Computed values

## Hf2AlC (C2/m, No. 12)
HISS results
conventional cell volume (Z = 2): 131.8 Å³
volume per atom: 16.48 Å³

## purple plague (AuAl2)
rev-vdW-DF2 results
conventional cell volume: 221.4 Å³
number of formula units Z: 4
volume per atom: 18.45 Å³

## CaCo2As2 (I4/mmm)
PBEsol results
conventional cell volume: 158.5 Å³
number of formula units Z: 2

## NaLiSn2I6 (R3, No. 146)
PET-MAD-S 1.6 (machine-learned potential) results
conventional cell volume (hexagonal axes, 30 atoms): 1157 Å³

## CsTlF3 (Fm-3m)
r2SCAN+rVV10 results
conventional cell volume: 856.0 Å³
number of formula units Z: 8

## Fe5Be5GaSi4 (I4)
r2SCAN results
conventional cell volume (Z = 2): 292.2 Å³

## SnTa2O5Cl2 (I4/mmm, No. 139)
r2SCAN+rVV10 results
conventional cell volume (20 atoms): 343.4 Å³
volume per atom: 17.17 Å³

## Ga8Si (P2/c, No. 13)
r2SCAN results
conventional cell volume (72 atoms): 1397 Å³
volume per atom: 19.40 Å³

## Ba2Ru3O8 (C2/m, No. 12)
r2SCAN results
conventional cell volume (Z = 2): 389.0 Å³

## RbKCl2F2 (I4mm, No. 107)
r2SCAN results
conventional cell volume (12 atoms): 280.3 Å³

## Fe6GaIn (P4/mmm, No. 123)
r2SCAN results
conventional cell volume: 103.7 Å³
number of atoms in the cell: 8

## LiFe6Ge4 (R-3m, No. 166)
r2SCAN results
conventional cell volume (hexagonal axes): 433.6 Å³
number of atoms in the cell: 33

## ThMnPN (P4/nmm, No. 129)
r2SCAN results
conventional cell volume: 144.2 Å³
number of formula units Z: 2

## AuInAg2 (P4/mmm, No. 123)
MS2 results
conventional cell volume: 72.48 Å³
number of formula units Z: 1

## orthorhombic perovskite BaTiO3
MACE-MPA-0 (machine-learned potential) results
conventional cell volume (Z = 2): 134.9 Å³
volume per atom: 13.49 Å³

## Zr2TiNbN4 (P3m1)
HISS results
conventional cell volume (Z = 1): 86.39 Å³
volume per atom: 10.80 Å³

## TaTiHfNb3Si4 (Pm, No. 6)
PET-OMat-S (machine-learned potential) results
conventional cell volume: 161.9 Å³
number of atoms in the cell: 10

## Ta2Ni2Au (P4/mbm, No. 127)
PBEsol results
conventional cell volume: 144.9 Å³
number of atoms in the cell: 10
volume per atom: 14.49 Å³

## Sc3AlN4 (Pm-3m)
PET-OMat-S (machine-learned potential) results
conventional cell volume: 87.36 Å³
number of formula units Z: 1

## Zn2Si2As3Sb (C2, No. 5)
r2SCAN results
conventional cell volume: 365.2 Å³
number of formula units Z: 2
volume per atom: 22.82 Å³

## YScSi2O7 (C2, No. 5)
PBE results
conventional cell volume: 273.9 Å³
number of formula units Z: 2

## KAu3Te2 (P-3m1, No. 164)
r2SCAN results
conventional cell volume (6 atoms): 198.1 Å³

## Ta2Se3S (P3m1, No. 156)
LDA results
conventional cell volume (6 atoms): 117.9 Å³
volume per atom: 19.64 Å³

## K3NaMo2O8 (P-3m1, No. 164)
r2SCAN results
conventional cell volume: 237.2 Å³
number of atoms in the cell: 14